DFT results

## Y2Co2SnSiC [Cm]
r2SCAN results
energy above hull: 103 meV/atom
cohesive energy: 5.29 eV/atom
states at Fermi level: 0.49 per eV per atom
unenhanced Sommerfeld coefficient: 8.19 mJ/(mol K²)
density: 6.37 g/cm³
formation energy with spin-orbit coupling: -0.538 eV/atom

## Sr2PdCu3As4 [P-4m2]
r2SCAN results
energy above hull: 26 meV/atom
cohesive energy: 3.73 eV/atom
states at Fermi level: 0.41 per eV per atom
unenhanced Sommerfeld coefficient: 9.6 mJ/(mol K²)
density: 6.77 g/cm³

## AgNiS2 [R-3m]
r2SCAN results
energy above hull: 43 meV/atom
cohesive energy: 3.65 eV/atom
states at Fermi level: 0.51 per eV per atom
unenhanced Sommerfeld coefficient: 4.84 mJ/(mol K²)
density: 5.38 g/cm³

## MgHfZr2N [P4/mmm]
r2SCAN results
energy above hull: 65 meV/atom
cohesive energy: 5.62 eV/atom
states at Fermi level: 0.54 per eV per atom
unenhanced Sommerfeld coefficient: 6.40 mJ/(mol K²)
density: 7.28 g/cm³
formation energy with spin-orbit coupling: -0.774 eV/atom

## BaSr2LaSe4 [P2/m]
r2SCAN+rVV10 results
energy above hull: 51 meV/atom
cohesive energy: 4.95 eV/atom
states at Fermi level: 0.29 per eV per atom
unenhanced Sommerfeld coefficient: 5.44 mJ/(mol K²)
density: 5.16 g/cm³

## Zn2InSiAs4 [I-42m]
r2SCAN results
energy above hull: 57 meV/atom
cohesive energy: 2.92 eV/atom
states at Fermi level: 0.44 per eV per atom
unenhanced Sommerfeld coefficient: 8.24 mJ/(mol K²)
density: 5.13 g/cm³

## CsCoPuSe3 [Cmcm]
r2SCAN+rVV10 results
energy above hull: 0.0 meV/atom
cohesive energy: 4.27 eV/atom
states at Fermi level: 0.13 per eV per atom
unenhanced Sommerfeld coefficient: 1.86 mJ/(mol K²)
density: 6.27 g/cm³
formation energy with spin-orbit coupling: -1.334 eV/atom

## La3Rh7P4 [C2/m]
r2SCAN results
energy above hull: 102 meV/atom
cohesive energy: 5.59 eV/atom
states at Fermi level: 0.64 per eV per atom
unenhanced Sommerfeld coefficient: 21.3 mJ/(mol K²)
density: 8.75 g/cm³

## Mn3O4F2 [P-1]
r2SCAN+U results
energy above hull: 42 meV/atom
states at Fermi level: 0.02 per eV per atom
unenhanced Sommerfeld coefficient: 0.54 mJ/(mol K²)
density: 4.76 g/cm³

## SrY2Sn2 [P4/mbm]
r2SCAN results
energy above hull: 202 meV/atom
cohesive energy: 3.96 eV/atom
states at Fermi level: 0.56 per eV per atom
unenhanced Sommerfeld coefficient: 6.60 mJ/(mol K²)
density: 5.44 g/cm³
formation energy with spin-orbit coupling: -0.653 eV/atom

## Mg4PbSi [P4/mmm]
r2SCAN results
energy above hull: 24 meV/atom
cohesive energy: 2.55 eV/atom
states at Fermi level: 0.02 per eV per atom
unenhanced Sommerfeld coefficient: 0.30 mJ/(mol K²)
density: 3.87 g/cm³
formation energy with spin-orbit coupling: -0.174 eV/atom

## Sc13Hf2 [P-1]
r2SCAN results
energy above hull: 87 meV/atom
cohesive energy: 4.25 eV/atom
states at Fermi level: 1.15 per eV per atom
unenhanced Sommerfeld coefficient: 40.6 mJ/(mol K²)
density: 4.33 g/cm³
formation energy with spin-orbit coupling: 0.084 eV/atom

## SrMgIn [P-62m]
r2SCAN results
energy above hull: 36 meV/atom
cohesive energy: 2.36 eV/atom
states at Fermi level: 0.63 per eV per atom
unenhanced Sommerfeld coefficient: 4.47 mJ/(mol K²)
density: 4.09 g/cm³

## Zr6Zn5In [Immm]
r2SCAN results
energy above hull: 41 meV/atom
cohesive energy: 3.96 eV/atom
states at Fermi level: 0.51 per eV per atom
unenhanced Sommerfeld coefficient: 14.5 mJ/(mol K²)
density: 7.19 g/cm³

## Pt4Cu3Al [I4/mmm]
r2SCAN results
energy above hull: 0.0 meV/atom
cohesive energy: 5.23 eV/atom
states at Fermi level: 0.37 per eV per atom
unenhanced Sommerfeld coefficient: 6.96 mJ/(mol K²)
density: 15.25 g/cm³
formation energy with spin-orbit coupling: -0.456 eV/atom

## Zr2Pd2Ag [P4/mbm]
r2SCAN results
energy above hull: 40 meV/atom
cohesive energy: 5.00 eV/atom
states at Fermi level: 0.77 per eV per atom
unenhanced Sommerfeld coefficient: 9.05 mJ/(mol K²)
density: 8.90 g/cm³

## Ni2PtCu [I-4m2]
r2SCAN results
energy above hull: 33 meV/atom
cohesive energy: 4.80 eV/atom
states at Fermi level: 0.79 per eV per atom
unenhanced Sommerfeld coefficient: 7.44 mJ/(mol K²)
density: 12.92 g/cm³
formation energy with spin-orbit coupling: -0.075 eV/atom

## Cu14AuSn [Amm2]
r2SCAN results
energy above hull: 66 meV/atom
cohesive energy: 3.78 eV/atom
states at Fermi level: 0.33 per eV per atom
unenhanced Sommerfeld coefficient: 12.5 mJ/(mol K²)
density: 9.94 g/cm³
formation energy with spin-orbit coupling: 0.046 eV/atom

## Y2Ni3RhP4 [P-4m2]
r2SCAN results
energy above hull: 56 meV/atom
cohesive energy: 5.20 eV/atom
states at Fermi level: 0.37 per eV per atom
unenhanced Sommerfeld coefficient: 8.7 mJ/(mol K²)
density: 6.60 g/cm³

## CuFeCrTe4 [P4_122]
r2SCAN results
energy above hull: 49 meV/atom
cohesive energy: 3.23 eV/atom
states at Fermi level: 0.43 per eV per atom
unenhanced Sommerfeld coefficient: 7.07 mJ/(mol K²)
density: 6.58 g/cm³
formation energy with spin-orbit coupling: -0.213 eV/atom

## La5Au3 [C2/m]
r2SCAN results
energy above hull: 49 meV/atom
cohesive energy: 4.39 eV/atom
states at Fermi level: 1.07 per eV per atom
unenhanced Sommerfeld coefficient: 20.08 mJ/(mol K²)
density: 8.85 g/cm³
formation energy with spin-orbit coupling: -0.678 eV/atom

## La2CuAg [Amm2]
r2SCAN results
energy above hull: 33 meV/atom
cohesive energy: 3.84 eV/atom
states at Fermi level: 0.84 per eV per atom
unenhanced Sommerfeld coefficient: 7.88 mJ/(mol K²)
density: 6.90 g/cm³

## Cu2MnSn [Fm-3m]
r2SCAN results
energy above hull: 71 meV/atom
cohesive energy: 3.56 eV/atom
states at Fermi level: 0.25 per eV per atom
unenhanced Sommerfeld coefficient: 2.40 mJ/(mol K²)
density: 8.38 g/cm³
formation energy with spin-orbit coupling: 0.007 eV/atom

## Mn2Co [C2/m]
r2SCAN results
energy above hull: 116 meV/atom
cohesive energy: 3.84 eV/atom
states at Fermi level: 0.59 per eV per atom
unenhanced Sommerfeld coefficient: 4.20 mJ/(mol K²)
density: 7.44 g/cm³